When Sc2BaGe3O10 [P2_1/m] is calculated with HSE06 hybrid DFT, the calculated band gap is 5.67 eV. When ferric vanadate (FeVO4) [C2/m] is calculated with r2SCAN+U shifted to the HSE06 gap, the absorption threshold for vertical transitions at α = 1 μm⁻¹ is 3.05 eV, the calculated absorption onset energy minus bandgap is 0.06 eV, the absorption threshold for vertical transitions at α = 10 μm⁻¹ is 3.42 eV, the α_direct at λ = 589 nm is 0.00 per μm and the ideal solar conversion efficiency of a 0.5 micron thick PV cell without phonon-assisted absorption is 3.8 %. We ran r2SCAN+rVV10 on C6H20CuN10 [P-1] and found that its saturation magnetization is 0.039 T. We ran r2SCAN meta-GGA on WZnN2 [P6_3/mmc] (at 600 K) and found that its lattice thermal conductivity κ_L of an individual 100 nm crystallite along the a axis is 8.0 W m-1 K-1, its intragrain lattice thermal conductivity along b for a grain size of 100 nm is 8.0 W m-1 K-1 and its lattice contribution to the thermal conductivity along c within one grain of size 100 nm is 2.9 W m-1 K-1. As measured, LiB3O5 (Pna21) has a formation enthalpy of -1113.7 kcal/mol for Li2B6O10 (polycrystal, 298 K, solution calorimetry). When LBO (LiB3O5) [Pna21] is calculated with B3LYP, the ΔH_f is -2.65 eV per atom. When ScSi4B18C [C2/m] is calculated with r2SCAN with spin–orbit coupling (remark: The undoped crystal's own electrons and holes change the coefficient by 10 μV/K or more up to 10¹⁸ per cm³ at 900 K, and the second set's often at heavier doping and lower temperature too. Those values hang on the gap, and on giving electrons and holes the same relaxation time. r2SCAN usually makes a gap too narrow), the carrier concentration n = p in the undoped material at 600 K is 3e+15 cm^-3 and the carrier concentration n = p in the undoped material at 900 K is 2.6e+17 cm^-3. We ran r2SCAN meta-GGA on NiRh3 [I4/mmm] and found that its mean atomic volume is 13.1 Å³ per atom. We ran r2SCAN and r2SCAN+rVV10 on Ba2SrB2S6 [C2/m] and found that its wavenumber of the highest-lying longitudinal polar phonon is 888 cm⁻¹. When PtYSr2O6 [P2_1/c] is calculated with r2SCAN meta-GGA, the calculated band gap including spin-orbit coupling is 0.00 eV. We ran r2SCAN meta-GGA on Cd2ZnS3 [Imm2] (remark: signs depend on the cell's orientation) and found that its ionic contribution to the clamped EO tensor element r42 is 0.93 pm/V, its ionic contribution to the clamped EO tensor element r51 is -1.09 pm/V, its ionic contribution to the clamped EO tensor element r23 is 0.86 pm/V, its ionic contribution to the clamped EO tensor element r13 is -0.82 pm/V and its ionic contribution to the clamped EO tensor element r33 is 0.05 pm/V. We ran HSE03+SOC on ordered Ta0.25Nb0.75As0.5P0.5 [Cm] (-2.4% biaxial strain in the (001) plane) and found that its calculated band gap is 0.00 eV. When CuZrGeAs [P4/nmm] is calculated with r2SCAN meta-GGA (remark: without LO-TO splitting), the highest optical phonon frequency at Γ is 234 cm⁻¹.